Simulation summary

PBE+U gives CaMg2Mn2O7 (Cmc21) a volume of the unit cell of 498.7 Å³ and a number of atoms in the cell of 48.